First-principles data

Task: estimate the RPA+ on r²SCAN's orbitals result for Pt migration by the interstitial mechanism in SiC (4H, charge +2) (remark: this method missed its lab check).
Answer: hopping barrier within the (0 0 1) plane 1.84 eV